Crystal & Space group & Functional & Result \\
\hline
HfVSe4 & Pc & DFT (PBEsol) & volume of the unit cell (Z = 2) 257.7 Å³ \\
Sr₂Hg₂As₃ & C2/m, No. 12 & SevenNet-l3i5 (machine-learned potential) & unit cell volume 766.5 Å³; number of atoms in the cell 28 \\
YHSe & P6₃/mmc, No. 194 & HSEsol & unit-cell volume (6 atoms) 96.66 Å³; volume per atom 16.11 Å³ \\
ScCr₄C₄ & I4/m, No. 87 & DFT (PBEsol) & volume of the conventional unit cell (Z = 2) 178.6 Å³ \\
BaSrAgBi & F4̄3m, No. 216 & DFT (PBEsol) & unit cell volume (Z = 4) 530.5 Å³ \\
MgCN2 & R-3m & hybrid DFT (HSE06) & unit cell volume (hexagonal axes, 12 atoms) 130.9 Å³; volume per atom 10.91 Å³ \\
michenerite (PdBiTe) & - & DFT (PBEsol) & cell volume V (Z = 4) 293.6 Å³ \\
GaAlSSe2 & Cc & PET-OMAD-S (machine-learned potential) & unit cell volume (20 atoms) 469.6 Å³ \\
CuCd₂AlTe₄ & I4̄2m, No. 121 & DFT (PBEsol) & volume of the conventional unit cell 486.3 Å³; number of atoms in the cell 16; volume per atom 30.39 Å³ \\
PtGeSeTe & P4/mmm, No. 123 & PET-OMat-S (machine-learned potential) & unit cell volume (Z = 1) 86.66 Å³; volume per atom 21.67 Å³ \\
GaTaO₄ & C2/m, No. 12 & r2SCAN+rVV10 & volume of the unit cell 296.3 Å³; number of formula units Z 4; volume per atom 12.35 Å³ \\
Ge₂SnSiO₈ & Pmmm, No. 47 & DFT (PBEsol) & volume of the conventional unit cell 116.9 Å³; number of formula units Z 1 \\
W₂Mo₂Ge₃Si₅ & Amm2, No. 38 & MACE-MPA-0 (machine-learned potential) & unit-cell volume 341.1 Å³; number of atoms in the cell 24 \\
UCu2Si2 & I4/mmm & DFT (PBEsol) & unit cell volume (Z = 2) 151.3 Å³; volume per atom 15.13 Å³ \\
Mg₂Os(CN)₆ & Immm, No. 71 & r2SCAN+rVV10 & cell volume V 703.2 Å³; number of formula units Z 2 \\
MgSc₃Co₂ & P4/mmm, No. 123 & DFT (r2SCAN) & unit cell volume (6 atoms) 110.0 Å³ \\
Sc₆Ag₅Sn & Immm, No. 71 & DFT (r2SCAN) & unit cell volume 489.4 Å³; number of formula units Z 2 \\
SnAsSe₃ & P6₃mc, No. 186 & r2SCAN+D3(BJ) & unit cell volume (Z = 2) 244.2 Å³; volume per atom 24.42 Å³ \\
Rb₄Ge(P₂Se₆)₂ & Pca2₁, No. 29 & rVV10 & volume of the unit cell 2535 Å³; number of formula units Z 4; volume per atom 30.18 Å³ \\
L12 TiNi₃ & Pm3̄m, No. 221 & AM05 & unit cell volume 44.90 Å³; number of formula units Z 1; volume per atom 11.23 Å³ \\
Pt₄NiAl₂Co₃ & Amm2, No. 38 & DFT (r2SCAN) & volume of the conventional unit cell 265.5 Å³; number of formula units Z 2 \\
TaSi₂ & P6/mmm, No. 191 & DFT (r2SCAN) & cell volume V 43.42 Å³; number of formula units Z 1 \\
MnPtSe₄ & C2/m, No. 12 & rev-vdW-DF2 & unit cell volume (12 atoms) 245.4 Å³ \\
InBN2 & Pmmn & rev-vdW-DF2 & unit cell volume (Z = 2) 90.78 Å³ \\